Simulation summary

HISS predicts that vanadium tetraphosphide (VP₄) (C2/c) has a volume of the unit cell (20 atoms) of 304.7 Å³. PET-OMAD-S (machine-learned potential) gives rutile GeO2 (P42/mnm) a volume of the unit cell (Z = 2) of 56.51 Å³. PBEsol+D3(BJ) predicts that orthorhombic silver aluminate has a cell volume of 196.4 Å³, a number of formula units Z of 4 and a volume per atom of 12.28 Å³. DFT (PBEsol) predicts that Pb2NbSnO6 (P4mm) has a unit cell volume (10 atoms) of 143.5 Å³ and a volume per atom of 14.35 Å³.